V-Al compound V4Al5 (space group I4/mmm) / r2SCAN / unscreened plasma frequency: 2.77 eV / rms Fermi velocity ⟨v_F²⟩^(1/2): 3.15 ×10⁵ m/s / ρ0 × λ: 21.8 ×10⁻¹⁶ Ω m² / ωp,min: 2.36 eV / largest principal value of ωp: 3.44 eV / ρλ product along the best axis: 14.3 ×10⁻¹⁶ Ω m²
Ca-Mg-Cu-Al compound CaMgCuAl (space group C2/m) / r2SCAN / unscreened plasma frequency: 4.78 eV / rms Fermi velocity ⟨v_F²⟩^(1/2): 5.64 ×10⁵ m/s / ρ0 × λ: 12.9 ×10⁻¹⁶ Ω m² / ωp,min: 3.86 eV / largest principal value of ωp: 5.81 eV / ρλ product along the best axis: 9.06 ×10⁻¹⁶ Ω m²
Ta-W compound Ta5W (space group C2/m) / r2SCAN / unscreened plasma frequency: 7.06 eV / rms Fermi velocity ⟨v_F²⟩^(1/2): 5.75 ×10⁵ m/s / ρ0 × λ: 5.88 ×10⁻¹⁶ Ω m² / ωp,min: 5.74 eV / largest principal value of ωp: 7.83 eV / ρλ product along the best axis: 4.64 ×10⁻¹⁶ Ω m²
Ti-Cr-Ir compound Ti4CrIr3 (space group P4/mmm) / r2SCAN / unscreened plasma frequency: 3.95 eV / rms Fermi velocity ⟨v_F²⟩^(1/2): 3.34 ×10⁵ m/s / ρ0 × λ: 11.2 ×10⁻¹⁶ Ω m² / ωp,min: 2.29 eV / largest principal value of ωp: 4.56 eV / ρλ product along the best axis: 8.53 ×10⁻¹⁶ Ω m²
Heusler InPd2Y / r2SCAN / unscreened plasma frequency: 6.00 eV / rms Fermi velocity ⟨v_F²⟩^(1/2): 7.40 ×10⁵ m/s / ρ0 × λ: 10.4 ×10⁻¹⁶ Ω m²
La2Co3NiAs4 (lanthanum cobalt nickel arsenide) (space group P-4m2) / r2SCAN / unscreened plasma frequency: 3.41 eV / rms Fermi velocity ⟨v_F²⟩^(1/2): 4.14 ×10⁵ m/s / ρ0 × λ: 18.5 ×10⁻¹⁶ Ω m² / ωp,min: 1.42 eV / largest principal value of ωp: 4.05 eV / ρλ product along the best axis: 13.1 ×10⁻¹⁶ Ω m²
Sc-Cu-In compound Sc3Cu2In (space group P4/mmm) / r2SCAN / unscreened plasma frequency: 4.45 eV / rms Fermi velocity ⟨v_F²⟩^(1/2): 4.69 ×10⁵ m/s / ρ0 × λ: 11.9 ×10⁻¹⁶ Ω m² / ωp,min: 4.08 eV / largest principal value of ωp: 4.63 eV / ρλ product along the best axis: 11.2 ×10⁻¹⁶ Ω m²
Sn3As2P (space group I4/mmm) / r2SCAN / unscreened plasma frequency: 8.56 eV / rms Fermi velocity ⟨v_F²⟩^(1/2): 14.3 ×10⁵ m/s / ρ0 × λ: 9.72 ×10⁻¹⁶ Ω m² / ωp,min: 8.40 eV / largest principal value of ωp: 8.63 eV / ρλ product along the best axis: 9.46 ×10⁻¹⁶ Ω m²
Zr-Fe compound Zr3Fe (space group Immm) / r2SCAN / unscreened plasma frequency: 3.57 eV / rms Fermi velocity ⟨v_F²⟩^(1/2): 3.35 ×10⁵ m/s / ρ0 × λ: 13.8 ×10⁻¹⁶ Ω m² / ωp,min: 3.03 eV / largest principal value of ωp: 4.19 eV / ρλ product along the best axis: 10.3 ×10⁻¹⁶ Ω m²
HfZrInC (hafnium zirconium indium carbide) (space group P-3m1) / r2SCAN / unscreened plasma frequency: 3.90 eV / rms Fermi velocity ⟨v_F²⟩^(1/2): 6.47 ×10⁵ m/s / ρ0 × λ: 21.6 ×10⁻¹⁶ Ω m² / ωp,min: 1.67 eV / largest principal value of ωp: 4.63 eV / ρλ product along the best axis: 15.8 ×10⁻¹⁶ Ω m²
La3PdAu2Hg2In (space group Amm2) / r2SCAN / unscreened plasma frequency: 3.56 eV / rms Fermi velocity ⟨v_F²⟩^(1/2): 4.24 ×10⁵ m/s / ρ0 × λ: 17.7 ×10⁻¹⁶ Ω m² / ωp,min: 3.03 eV / largest principal value of ωp: 4.12 eV / ρλ product along the best axis: 13.1 ×10⁻¹⁶ Ω m²
Ba3Fe2O7 (barium iron oxide) (space group I4/mmm) / r²SCAN+U / unscreened plasma frequency: 2.10 eV / rms Fermi velocity ⟨v_F²⟩^(1/2): 3.41 ×10⁵ m/s / ρ0 × λ: 52.6 ×10⁻¹⁶ Ω m² / ωp,min: 0.67 eV / largest principal value of ωp: 2.53 eV / ρλ product along the best axis: 38.3 ×10⁻¹⁶ Ω m²
Mg3Rh2Pd (space group Cmmm) / r2SCAN / unscreened plasma frequency: 5.80 eV / rms Fermi velocity ⟨v_F²⟩^(1/2): 7.12 ×10⁵ m/s / ρ0 × λ: 11.1 ×10⁻¹⁶ Ω m² / ωp,min: 5.59 eV / largest principal value of ωp: 5.98 eV / ρλ product along the best axis: 10.6 ×10⁻¹⁶ Ω m²
Ti4Ta2Zn3C3 (titanium tantalum zinc carbide) (space group C2/c) / r2SCAN / unscreened plasma frequency: 3.06 eV / rms Fermi velocity ⟨v_F²⟩^(1/2): 3.41 ×10⁵ m/s / ρ0 × λ: 18.8 ×10⁻¹⁶ Ω m² / ωp,min: 1.97 eV / largest principal value of ωp: 3.49 eV / ρλ product along the best axis: 14.8 ×10⁻¹⁶ Ω m²
Mg-Ag-Zn compound Mg2Ag6Zn3 (space group C2/m) / r2SCAN / unscreened plasma frequency: 7.14 eV / rms Fermi velocity ⟨v_F²⟩^(1/2): 11.0 ×10⁵ m/s / ρ0 × λ: 11.0 ×10⁻¹⁶ Ω m² / ωp,min: 6.65 eV / largest principal value of ωp: 7.44 eV / ρλ product along the best axis: 10.2 ×10⁻¹⁶ Ω m²
La-Mg-Ni-In compound LaMgNiIn3 (space group Pmma) / r2SCAN / unscreened plasma frequency: 2.50 eV / rms Fermi velocity ⟨v_F²⟩^(1/2): 4.51 ×10⁵ m/s / ρ0 × λ: 37.5 ×10⁻¹⁶ Ω m² / ωp,min: 2.41 eV / largest principal value of ωp: 2.68 eV / ρλ product along the best axis: 33.9 ×10⁻¹⁶ Ω m²
Ni-Rh-Ir compound Ni3RhIr2 (space group Fddd) / r2SCAN / unscreened plasma frequency: 4.64 eV / rms Fermi velocity ⟨v_F²⟩^(1/2): 2.97 ×10⁵ m/s / ρ0 × λ: 7.84 ×10⁻¹⁶ Ω m² / ωp,min: 2.82 eV / largest principal value of ωp: 5.80 eV / ρλ product along the best axis: 5.47 ×10⁻¹⁶ Ω m²
Hf2NbPd (space group P4/mmm) / r2SCAN / unscreened plasma frequency: 5.27 eV / rms Fermi velocity ⟨v_F²⟩^(1/2): 4.98 ×10⁵ m/s / ρ0 × λ: 9.23 ×10⁻¹⁶ Ω m² / ωp,min: 3.96 eV / largest principal value of ωp: 5.81 eV / ρλ product along the best axis: 7.69 ×10⁻¹⁶ Ω m²
Pa-Os-Rh compound Pa4OsRh3 (space group Pmm2) / r2SCAN / unscreened plasma frequency: 4.23 eV / rms Fermi velocity ⟨v_F²⟩^(1/2): 3.63 ×10⁵ m/s / ρ0 × λ: 11.0 ×10⁻¹⁶ Ω m² / ωp,min: 3.08 eV / largest principal value of ωp: 5.00 eV / ρλ product along the best axis: 8.34 ×10⁻¹⁶ Ω m²
Ba-Sr-Ni compound BaSr4Ni (space group C2/c) / r2SCAN / unscreened plasma frequency: 1.51 eV / rms Fermi velocity ⟨v_F²⟩^(1/2): 2.26 ×10⁵ m/s / ρ0 × λ: 54.7 ×10⁻¹⁶ Ω m² / ωp,min: 1.28 eV / largest principal value of ωp: 1.81 eV / ρλ product along the best axis: 39.5 ×10⁻¹⁶ Ω m²
La-Cu-In compound LaCuIn5 (space group P4/mmm) / r2SCAN / unscreened plasma frequency: 5.44 eV / rms Fermi velocity ⟨v_F²⟩^(1/2): 8.09 ×10⁵ m/s / ρ0 × λ: 14.5 ×10⁻¹⁶ Ω m² / ωp,min: 5.01 eV / largest principal value of ωp: 5.64 eV / ρλ product along the best axis: 13.9 ×10⁻¹⁶ Ω m²
MgV6O15 (space group Cm) / r²SCAN+U / unscreened plasma frequency: 1.05 eV / rms Fermi velocity ⟨v_F²⟩^(1/2): 3.25 ×10⁵ m/s / ρ0 × λ: 144 ×10⁻¹⁶ Ω m² / ωp,min: 0.02 eV / largest principal value of ωp: 1.82 eV / ρλ product along the best axis: 48.0 ×10⁻¹⁶ Ω m²
Tm-Pt compound Tm5Pt3 (space group P6_3/mcm) / r2SCAN / unscreened plasma frequency: 2.70 eV / rms Fermi velocity ⟨v_F²⟩^(1/2): 2.75 ×10⁵ m/s / ρ0 × λ: 19.7 ×10⁻¹⁶ Ω m² / ωp,min: 2.29 eV / largest principal value of ωp: 3.36 eV / ρλ product along the best axis: 13.0 ×10⁻¹⁶ Ω m²
NpB2C (space group R-3m) / r2SCAN / unscreened plasma frequency: 1.63 eV / rms Fermi velocity ⟨v_F²⟩^(1/2): 1.90 ×10⁵ m/s / ρ0 × λ: 38.6 ×10⁻¹⁶ Ω m² / ωp,min: 1.14 eV / largest principal value of ωp: 1.83 eV / ρλ product along the best axis: 32.2 ×10⁻¹⁶ Ω m²